Computed values

Task: estimate the r2SCAN+rVV10 result for MAX-phase Ti2AlN.
Answer: cell volume per atom 13 Å³ per atom

Q: What does HSE06 give for K(H3PO4)(H2PO4) [P21/c]?
A: The calculated energy band gap is 7.5 eV.

Q: What does r2SCAN give for 193Ir Mössbauer spectroscopy of NiRu2Ir3 [P21/m]?
A: The site-averaged isomer shift δIS (rel. to Ir metal) is 0.71 mm/s.

Q: What does r2SCAN+rVV10 give for Cr4SnTe8 [R-3m]?
A: The zz component of the Sn electric-field-gradient tensor in its principal axis system is -5.72 ×10²¹ V/m² and the EFG asymmetry (Sn) is 0.00.

Task: estimate the SevenNet-l3i5 (machine-learned potential) result for Ti2FeIr2PdAl2 [P-4m2] (+2% biaxial strain in the (001) plane).
Answer: energy relative to the unstrained structure 3.622 meV/atom and average in-plane normal stress (+ tensile, − compressive) 2.333 GPa

Task: estimate the r2SCAN result for NiPt9In2 [P4/mmm].
Answer: E_form -0.3 eV atom⁻¹

Q: What does r2SCAN give for Ca2AgSi3 [Fmmm]?
A: The ε1 at 633 nm is 14 and the imaginary relative permittivity (2nk) at 633 nm is 12.

Task: estimate the r2SCAN+rVV10 result for TlAgSe [P4/nmm].
Answer: E_form -0.3 eV atom⁻¹
As measured, TlAgSe (phase not stated) has a formation enthalpy of -75.8 kJ/mol (298 K, EMF).